## Sr₄As₂Se (Fd3̄m)
r2SCAN+rVV10 shifted to the HSE06 gap results
direct optical absorption coefficient α at λ = 589 nm: 0.47 per μm
ideal PCE at 0.5 μm absorber thickness (direct transitions only): 14.8 %

## amorphous Si₀.₆₄Na₀.₂₇P₀.₀₉O₁.₆₄
r2SCAN with HSE06's shift results
remark: a learned potential made the glass
calculated Tauc gap energy ET: 6.449 eV
refractive index at a wavelength of 633 nm: 1.481

## CaPd4Sb2 (P42/mnm), 121Sb Mössbauer spectrum
r2SCAN results
Sb isomer shift relative to InSb: 1.46 mm/s
signed quadrupole coupling constant (QCC) of Sb: -3.75 mm/s
principal EFG component Vzz at the Sb site: 8.56 ×10²¹ V/m²
asymmetry parameter of the electric field gradient at Sb: 0.94

## Ti-Cu-Al compound Ti₄CuAl (P4/mmm), +1.5% biaxial strain in the (110) plane, other dimensions held
vdW-DF3-opt1 results
DOS near EF (about ±0.2 eV): 0.938 states/eV per atom

## Sc₄SnC₂Sb (P6̄m2)
r2SCAN results
density of states at the Fermi energy including spin-orbit interaction: 0.40 per eV per atom

## V3O5 (P2/c), neutral V vacancy, site 4g at 0.13 0.49 0.41, V-rich
r2SCAN+U results
change in total magnetic moment: -5 μ_B

## Hg0.125Cd0.875Te/CdS0.125Se0.125Te0.75 on CdTe(001)
HSE06 with spin–orbit coupling results
electron barrier from the first layer into the second layer: -0.042 eV
hole barrier from the first layer into the second layer: 0.095 eV
calculated band gap of the first layer: 1.013 eV
calculated band gap of the second layer: 1.065 eV

## Cr-Mn-Ru compound Cr₂MnRu (P4mm)
r2SCAN results
bulk elastic modulus: 135 GPa

## B₄P₃N (Imm2), +3% biaxial strain in the (010) plane, other dimensions held
r2SCAN+rVV10 results
lowest zone-centre optic mode frequency (negative when imaginary): 100.2 cm^-1

## bilayer with MgAl₂Se₄ on top of phosphorene
r2SCAN+rVV10 with HSE06 band edges results
electron barrier from the bottom layer into the top layer: 0.553 eV

## Y-Co-In compound YCo₂In (Pmma), cobalt vacancy (V_Co) diffusion, path: the easiest
r2SCAN on a learned potential's paths results
diffusion energy barrier: 1.26 eV

## rubidium cerium terbium sulfide Rb₄CeTb₃S₈ (R3̄m)
r2SCAN+rVV10 results
formation energy per atom: -2.16 eV atom⁻¹

## I4/mcm Ir3Si(001) on I41/amd TiO2(112)
r2SCAN+rVV10 results
closest atomic contact across the interface: 1.66 angstrom
interface dipole potential: -0.50 eV

## Nb-Au compound Nb₃Au₂ (I4/mmm)
r2SCAN results
G: 40.5 GPa
elastic modulus: 113 GPa
Poisson's ratio: 0.40
D_calc: 12.7 g cm⁻³
hydrostatic bulk modulus: 187 GPa
universal anisotropy index A^U: 12

## Cs2Hg3S4 (Ibam)
r2SCAN+rVV10 results
remark: without LO-TO splitting
highest Γ-point phonon frequency: 355 cm^-1

## CuZnAsO₄ (R3)
r2SCAN+U results
bulk elastic modulus: 93 GPa